r²SCAN+U run on copper nickel oxide (Cu₃NiO₄) (P1̄, #2) finished: total spin moment = 1.00 μB per formula unit
r²SCAN+rVV10 run on MoAgP₂Se₆ (C2, #5) (remark: another spin order may be lower) finished: total spin moment = 3.0 μB/formula unit
DFT-r2SCAN run on palladium nickel chloride (PdNiCl₆) (R3̄, #148) (remark: not the ground state) finished: net magnetic moment = 2.0 μB per formula unit
DFT-r2SCAN run on NaBC₅ (Pm, #6) finished: net moment per formula unit = 0.00 μB
DFT-r2SCAN run on vanadium aluminum boride (V₅Al₂B₄) (Immm, #71) finished: magnetic moment per formula unit = 0.00 μB
DFT-r2SCAN run on lithium thallium gallium oxide (LiTl₄GaO₄) (I4̄, #82) finished: total spin moment per formula unit = 0.00 μB
DFT-r2SCAN run on galena (PbS) (Fm-3m) finished: total spin moment per formula unit = 0.00 μB
PW91 run on Co₈GeSi₃ (Pm, #6) (remark: another spin order may be lower) finished: total spin moment = 2.30 μB/formula unit